Simulation summary

| Formula | Symmetry | Method | Result |
|---|---|---|---|
| Zr2Sn3S5Se5 | Cm | r2SCAN+D3(BJ) | unit cell volume 742.6 Å³; number of formula units Z 2 |
| inverse spinel NiAl2O4 | Imma | r2SCAN+U | unit cell volume 260.4 Å³; number of formula units Z 4 |
| SrAl2SnO6 | I-42m | PBEsol | volume of the unit cell 207.4 Å³; number of atoms in the cell 20 |
| Ga4P3Sb | R3m | r2SCAN | volume of the conventional unit cell (hexagonal axes) 533.9 Å³; number of formula units Z 3; volume per atom 22.25 Å³ |
| TiSeS | P3m1 | r2SCAN+rVV10 | volume of the conventional unit cell (12 atoms) 249.6 Å³ |
| Sc3Pt2Ga | P4/mmm | PBEsol | cell volume V (Z = 1) 105.2 Å³; volume per atom 17.54 Å³ |
| ThGeTe | I4/mmm | PBEsol | volume of the conventional unit cell (Z = 4) 315.1 Å³; volume per atom 26.26 Å³ |
| SrZrSb | I4/mmm | r2SCAN+rVV10 | volume of the conventional unit cell (Z = 4) 350.9 Å³ |